Computed values

CuAu-ordered Ga0.5Al0.5N, holes | HSE06 with spin–orbit coupling | (PF/τ)_max (300 K): 24 ×10¹⁰ W/(m K² s) | (PF/τ)_max (600 K): 69 ×10¹⁰ W/(m K² s) | (PF/τ)_max (900 K): 110 ×10¹⁰ W/(m K² s)
zircon ThGeO4, free carriers (electrons) | HSE06 with spin–orbit coupling | (PF/τ)_max (300 K): 2.9 ×10¹⁰ W/(m K² s) | (PF/τ)_max (600 K): 8.2 ×10¹⁰ W/(m K² s) | (PF/τ)_max (900 K): 14 ×10¹⁰ W/(m K² s)
Ba3Se2S (#71), holes | HSE06 with spin–orbit coupling | (PF/τ)_max (300 K): 18 ×10¹⁰ W/(m K² s) | (PF/τ)_max (600 K): 42 ×10¹⁰ W/(m K² s) | (PF/τ)_max (900 K): 61 ×10¹⁰ W/(m K² s)
SrSeO4 (#14), holes | r²SCAN with spin–orbit coupling (remark: The holes are so heavy that they may hop rather than move in bands, which the calculation assumes) | (PF/τ)_max (300 K): 8.0 ×10¹⁰ W/(m K² s) | (PF/τ)_max (600 K): 8.7 ×10¹⁰ W/(m K² s) | (PF/τ)_max (900 K): 8.6 ×10¹⁰ W/(m K² s)
CuAlSeS (#24), free carriers (electrons) | HSE06 with spin–orbit coupling | (PF/τ)_max (300 K): 3.0 ×10¹⁰ W/(m K² s) | (PF/τ)_max (600 K): 12 ×10¹⁰ W/(m K² s) | (PF/τ)_max (900 K): 26 ×10¹⁰ W/(m K² s)
CdSnGeAsP (P1), electrons | r²SCAN with spin–orbit coupling (remark: The undoped crystal's own electrons and holes change the coefficient by 10 μV/K or more up to 10²⁰ per cm³ at 300 K, up to 10²⁰ at 600 K and up to 10²⁰ at 900 K, and the second set's often at heavier doping and lower temperature too. Those values hang on the overlap, and on giving electrons and holes the same relaxation time. r2SCAN can close a real gap. HSE06 gives these bands a gap of 0.04 eV) | max. power factor/τ (Seebeck magnitude ≥ 100 μV/K, T = 600 K): 20 ×10¹⁰ W/(m K² s) | max. power factor/τ (Seebeck magnitude ≥ 100 μV/K, T = 900 K): 44 ×10¹⁰ W/(m K² s)
Ag2CdSnS4 (#7), holes | r²SCAN with spin–orbit coupling (remark: The undoped crystal's own electrons and holes change the coefficient by 10 μV/K or more up to 10¹⁸ per cm³ at 900 K, and the second set's often at heavier doping and lower temperature too. Those values hang on the gap, and on giving electrons and holes the same relaxation time. r2SCAN usually makes a gap too narrow. HSE06 gives these bands a gap of 1.59 eV) | max. power factor/τ (Seebeck magnitude ≥ 100 μV/K, T = 300 K): 10 ×10¹⁰ W/(m K² s)
KTaB2O6 (#31), free carriers (electrons) | HSE06 with spin–orbit coupling | (PF/τ)_max (300 K): 7.3 ×10¹⁰ W/(m K² s) | (PF/τ)_max (600 K): 21 ×10¹⁰ W/(m K² s) | (PF/τ)_max (900 K): 37 ×10¹⁰ W/(m K² s)
AgBF4 (Pnma), holes | HSE06 with spin–orbit coupling (remark: The holes are so heavy that they may hop rather than move in bands, which the calculation assumes) | (PF/τ)_max (300 K): 6.9 ×10¹⁰ W/(m K² s) | (PF/τ)_max (600 K): 5.4 ×10¹⁰ W/(m K² s) | (PF/τ)_max (900 K): 4.3 ×10¹⁰ W/(m K² s)
Mg2TiO4 (#91), free carriers (electrons) | HSE06 with spin–orbit coupling | (PF/τ)_max (300 K): 8.2 ×10¹⁰ W/(m K² s) | (PF/τ)_max (600 K): 15 ×10¹⁰ W/(m K² s)
KMo3Se3 (#176), free carriers (electrons) | r²SCAN with spin–orbit coupling (remark: The undoped crystal's own electrons and holes change the coefficient by 10 μV/K or more up to 10²⁰ per cm³ at 300 K, up to 10²⁰ at 600 K and up to 10²¹ at 900 K, and the second set's often at heavier doping and lower temperature too. Those values hang on the overlap, and on giving electrons and holes the same relaxation time. r2SCAN can close a real gap. HSE06 gives these bands no gap) | (PF/τ)_max (600 K): 0.66 ×10¹⁰ W/(m K² s) | (PF/τ)_max (900 K): 1.4 ×10¹⁰ W/(m K² s)
Ag2CdSnSeS3 (#8), free carriers (electrons) | HSE06 with spin–orbit coupling | (PF/τ)_max (300 K): 1.5 ×10¹⁰ W/(m K² s) | (PF/τ)_max (600 K): 4.2 ×10¹⁰ W/(m K² s) | (PF/τ)_max (900 K): 7.4 ×10¹⁰ W/(m K² s)
chalcopyrite CuAlTe2, free carriers (electrons) | HSE06 with spin–orbit coupling | (PF/τ)_max (300 K): 26 ×10¹⁰ W/(m K² s) | (PF/τ)_max (600 K): 77 ×10¹⁰ W/(m K² s) | (PF/τ)_max (900 K): 120 ×10¹⁰ W/(m K² s)
Cu2SiSe3 (#36), free carriers (electrons) | r²SCAN with spin–orbit coupling (remark: The undoped crystal's own electrons and holes change the coefficient by 10 μV/K or more up to 10¹⁸ per cm³ at 900 K, and the second set's often at heavier doping and lower temperature too. Those values hang on the gap, and on giving electrons and holes the same relaxation time. r2SCAN usually makes a gap too narrow. HSE06 gives these bands a gap of 1.68 eV) | max. power factor/τ (Seebeck magnitude ≥ 100 μV/K, T = 300 K): 11 ×10¹⁰ W/(m K² s)
AgAuGa2Te4 (#82), free carriers (electrons) | r²SCAN with spin–orbit coupling (remark: The undoped crystal's own electrons and holes change the coefficient by 10 μV/K or more up to 10¹⁸ per cm³ at 600 K and up to 10¹⁸ at 900 K, and the second set's often at heavier doping and lower temperature too. Those values hang on the gap, and on giving electrons and holes the same relaxation time. r2SCAN usually makes a gap too narrow. HSE06 gives these bands a gap of 0.58 eV) | (PF/τ)_max (300 K): 0.60 ×10¹⁰ W/(m K² s) | (PF/τ)_max (600 K): 3.8 ×10¹⁰ W/(m K² s) | (PF/τ)_max (900 K): 12 ×10¹⁰ W/(m K² s)
SrZnAsF (P4/nmm), holes | HSE06 with spin–orbit coupling | (PF/τ)_max (300 K): 16 ×10¹⁰ W/(m K² s) | (PF/τ)_max (600 K): 44 ×10¹⁰ W/(m K² s) | (PF/τ)_max (900 K): 70 ×10¹⁰ W/(m K² s)
β-ZrNI, free carriers (electrons) | r²SCAN with spin–orbit coupling (remark: The undoped crystal's own electrons and holes change the coefficient by 10 μV/K or more up to 10¹⁸ per cm³ at 600 K and up to 10¹⁹ at 900 K, and the second set's often at heavier doping and lower temperature too. Those values hang on the gap, and on giving electrons and holes the same relaxation time. r2SCAN usually makes a gap too narrow. HSE06 gives these bands a gap of 1.07 eV) | (PF/τ)_max (300 K): 12 ×10¹⁰ W/(m K² s) | (PF/τ)_max (600 K): 23 ×10¹⁰ W/(m K² s) | (PF/τ)_max (900 K): 35 ×10¹⁰ W/(m K² s)
La2MgHfO6 (P21/c), electrons | r²SCAN with spin–orbit coupling | (PF/τ)_max (300 K): 10 ×10¹⁰ W/(m K² s) | (PF/τ)_max (600 K): 11 ×10¹⁰ W/(m K² s) | (PF/τ)_max (900 K): 9.6 ×10¹⁰ W/(m K² s)
ZrW2O8 (#164), holes | HSE06 with spin–orbit coupling | (PF/τ)_max (300 K): 26 ×10¹⁰ W/(m K² s) | (PF/τ)_max (600 K): 32 ×10¹⁰ W/(m K² s) | (PF/τ)_max (900 K): 33 ×10¹⁰ W/(m K² s)
TlPd3O4 (Fm-3m), holes | r²SCAN with spin–orbit coupling (remark: The undoped crystal's own electrons and holes change the coefficient by 10 μV/K or more up to 10¹⁸ per cm³ at 900 K, and the second set's often at heavier doping and lower temperature too. Those values hang on the gap, and on giving electrons and holes the same relaxation time. r2SCAN usually makes a gap too narrow. HSE06 gives these bands a gap of 1.96 eV) | (PF/τ)_max (300 K): 9.5 ×10¹⁰ W/(m K² s) | (PF/τ)_max (600 K): 18 ×10¹⁰ W/(m K² s) | (PF/τ)_max (900 K): 21 ×10¹⁰ W/(m K² s)
ZnInGaTeS3 (#1), free carriers (electrons) | r²SCAN with spin–orbit coupling | (PF/τ)_max (300 K): 2.3 ×10¹⁰ W/(m K² s) | (PF/τ)_max (600 K): 9.1 ×10¹⁰ W/(m K² s) | (PF/τ)_max (900 K): 20 ×10¹⁰ W/(m K² s)
Bi6HfO8(PO4)2 (C2), electrons | r²SCAN with spin–orbit coupling | (PF/τ)_max (300 K): 6.0 ×10¹⁰ W/(m K² s) | (PF/τ)_max (600 K): 12 ×10¹⁰ W/(m K² s) | (PF/τ)_max (900 K): 17 ×10¹⁰ W/(m K² s)
WC-type NbN, free carriers (electrons) | HSE06 with spin–orbit coupling | (PF/τ)_max (300 K): 1.7 ×10¹⁰ W/(m K² s) | (PF/τ)_max (600 K): 6.4 ×10¹⁰ W/(m K² s) | (PF/τ)_max (900 K): 12 ×10¹⁰ W/(m K² s)
ScAl(BO3)2 (R-3), holes | r²SCAN with spin–orbit coupling | (PF/τ)_max (300 K): 21 ×10¹⁰ W/(m K² s) | (PF/τ)_max (600 K): 49 ×10¹⁰ W/(m K² s) | (PF/τ)_max (900 K): 58 ×10¹⁰ W/(m K² s)
Y7ScO12 (C2/c), holes | r²SCAN with spin–orbit coupling (remark: The holes are so heavy that they may hop rather than move in bands, which the calculation assumes) | (PF/τ)_max (300 K): 13 ×10¹⁰ W/(m K² s) | (PF/τ)_max (600 K): 15 ×10¹⁰ W/(m K² s) | (PF/τ)_max (900 K): 15 ×10¹⁰ W/(m K² s)
Zr2ON2 (#1), free carriers (electrons) | HSE06 with spin–orbit coupling | (PF/τ)_max (300 K): 3.3 ×10¹⁰ W/(m K² s) | (PF/τ)_max (600 K): 9.1 ×10¹⁰ W/(m K² s) | (PF/τ)_max (900 K): 16 ×10¹⁰ W/(m K² s)
Cu2HgGeTeSe3 (#8), free carriers (electrons) | HSE06 with spin–orbit coupling | (PF/τ)_max (300 K): 2.2 ×10¹⁰ W/(m K² s) | (PF/τ)_max (600 K): 8.1 ×10¹⁰ W/(m K² s) | (PF/τ)_max (900 K): 17 ×10¹⁰ W/(m K² s)
Cs2MgH4 (I4/mmm), electrons | HSE06 with spin–orbit coupling | (PF/τ)_max (300 K): 14 ×10¹⁰ W/(m K² s) | (PF/τ)_max (600 K): 47 ×10¹⁰ W/(m K² s) | (PF/τ)_max (900 K): 79 ×10¹⁰ W/(m K² s)
SrZn(CO3)2 (#148), holes | HSE06 with spin–orbit coupling | (PF/τ)_max (300 K): 21 ×10¹⁰ W/(m K² s) | (PF/τ)_max (600 K): 29 ×10¹⁰ W/(m K² s) | (PF/τ)_max (900 K): 33 ×10¹⁰ W/(m K² s)
KAl(CO3)(OH)2 (Cmcm), electrons | HSE06 with spin–orbit coupling | (PF/τ)_max (300 K): 3.5 ×10¹⁰ W/(m K² s) | (PF/τ)_max (600 K): 9.6 ×10¹⁰ W/(m K² s) | (PF/τ)_max (900 K): 18 ×10¹⁰ W/(m K² s)
BaCaMgAs2 (#36), free carriers (electrons) | r²SCAN with spin–orbit coupling (remark: The undoped crystal's own electrons and holes change the coefficient by 10 μV/K or more up to 10¹⁸ per cm³ at 900 K, and the second set's often at heavier doping and lower temperature too. Those values hang on the gap, and on giving electrons and holes the same relaxation time. r2SCAN usually makes a gap too narrow. HSE06 gives these bands a gap of 1.19 eV) | (PF/τ)_max (300 K): 4.3 ×10¹⁰ W/(m K² s) | (PF/τ)_max (600 K): 14 ×10¹⁰ W/(m K² s) | (PF/τ)_max (900 K): 29 ×10¹⁰ W/(m K² s)
TiPdSi (Pnma), electrons | HSE06 with spin–orbit coupling | (PF/τ)_max (300 K): 4.0 ×10¹⁰ W/(m K² s) | (PF/τ)_max (600 K): 9.2 ×10¹⁰ W/(m K² s) | (PF/τ)_max (900 K): 9.0 ×10¹⁰ W/(m K² s)